First-principles data

Crystal	Space group	Theory	Result
GdAl	Cmcm	DFT (r2SCAN)	elastic modulus c44 45.4 GPa; elastic modulus c55 31.2 GPa; elastic modulus c66 45.2 GPa
hexagonal PtCoAl	P-62m	DFT (r2SCAN)	minimum optical phonon frequency ω_min at the Γ point (imaginary modes negative) 74.75 cm-1